Computed values

Formula  Space group  Theory  Result
Ge<sub>2</sub>OF<sub>5</sub>  C2/m  r²SCAN  mean net atomic charge of Ge from Bader analysis 2.47 e; mean net atomic charge of O from Bader analysis -1.26 e; mean net atomic charge of F from Bader analysis -0.74 e
Ba<sub>3</sub>MnTi<sub>2</sub>O<sub>8</sub>  P-3m1  r2SCAN+U  mean net atomic charge of Ba from Bader analysis 1.58 e; mean net atomic charge of Mn from Bader analysis 1.56 e; mean net atomic charge of Ti from Bader analysis 2.19 e; mean net atomic charge of O from Bader analysis -1.34 e
SrCa<sub>2</sub>LaSe<sub>4</sub>  P2/m  r2SCAN+rVV10  mean net atomic charge of Sr from Bader analysis 1.45 e; mean net atomic charge of Ca from Bader analysis 1.47 e; mean net atomic charge of La from Bader analysis 1.66 e; mean net atomic charge of Se from Bader analysis -1.51 e
SrIn<sub>2</sub>Sn  P2<sub>1</sub>/m  r²SCAN  mean net atomic charge of Sr from Bader analysis 1.40 e; mean net atomic charge of In from Bader analysis -0.35 e; mean net atomic charge of Sn from Bader analysis -0.69 e
SrPdGaSn  R3m  r²SCAN  mean net atomic charge of Sr from Bader analysis 1.38 e; mean net atomic charge of Pd from Bader analysis -1.01 e; mean net atomic charge of Ga from Bader analysis -0.10 e; mean net atomic charge of Sn from Bader analysis -0.27 e
Mg<sub>4</sub>MnPt<sub>5</sub>  P4/mmm  r²SCAN  mean net atomic charge of Mg from Bader analysis 1.62 e; mean net atomic charge of Mn from Bader analysis 1.00 e; mean net atomic charge of Pt from Bader analysis -1.50 e
Ca<sub>6</sub>Ag<sub>5</sub>Ge  Cmmm  r²SCAN  mean net atomic charge of Ca from Bader analysis 1.34 e; mean net atomic charge of Ag from Bader analysis -1.23 e; mean net atomic charge of Ge from Bader analysis -1.90 e
LaAg<sub>2</sub>GeSi  I4mm  r²SCAN  mean net atomic charge of La from Bader analysis 1.56 e; mean net atomic charge of Ag from Bader analysis -0.31 e; mean net atomic charge of Ge from Bader analysis -0.66 e; mean net atomic charge of Si from Bader analysis -0.29 e